Calculated properties

At the MACE-MPA-0 (machine-learned potential) level, BiAlPAs [Cc] shows an incompressibility of 34 GPa.